Simulation summary

Within r2SCAN meta-GGA, chalcopyrite zinc silicon nitride is found to have a percent change of axes for 1 percent of volume (a) of 0.34 and a percent change of axes for 1 percent of volume (c) of 0.31.
Within r2SCAN+rVV10, köttigite (Zn3(AsO4)2·8H2O) is found to have a percent change of axes for 1 percent of volume (a) of 0.26, a percent change of axes for 1 percent of volume (b) of 0.60 and a percent change of axes for 1 percent of volume (c) of 0.17.
Within r2SCAN meta-GGA, tetragonal dichromium boride is found to have a percent change of axes for 1 percent of volume (a) of 0.33 and a percent change of axes for 1 percent of volume (c) of 0.34.
Within r2SCAN meta-GGA, BiBa4O6 (R-3c) is found to have a percent change of axes for 1 percent of volume (a) of 0.39 and a percent change of axes for 1 percent of volume (c) of 0.21.